DFT results

Formula; Symmetry; System; experiment; Method; Remark; Enthalpy of formation [eV atom⁻¹]
Rb3AgMn2Cl9; P-3m1; -; -; r2SCAN+U+rVV10; -; -1.72
lawsonite (CaAl2Si2O7(OH)2·H2O); Cmcm; -; formation enthalpy = -1162.6 kcal/mol for CaAl2Si2O8(H2O)2 (lawsonite); rVV10; -; -2.49
AgAu3Sb; C2/c; -; -; r2SCAN; -; 0.05
Mg6Ir2Au; P-3m1; -; -; PBEsol; -; -0.29
GeSb2Te4; Pbam; isolated sheet, 1 layer; -; r2SCAN; doubtful: it includes the strain energy of another functional's geometry; 0.01
ordered Al0.25Ga0.75P; P3m1; -; -; PET-MAD-S 1.6 (machine-learned potential); -; -0.57
K10MgSc8GeS20; P2/m; -; -; HSE06; -; -1.74
PbH2CdO2Cl2; P3m1; -; -; r2SCAN; -; -1.24
RuIrO4; Cmmm; -; -; r2SCAN; -; -1.08
ZrMoGa; Imma; -; -; r2SCAN; -; -0.39
PtTe2S6; C2/m; -; -; r2SCAN+rVV10; -; -0.08
VMo2O8; P-3m1; -; -; PBEsol; -; -2.09